Calculations on TiCdMg₂ in P4/mmm with PBEsol+DMFT yield an electronic specific heat coefficient Cel/T of 20.864 mJ/(mol K²).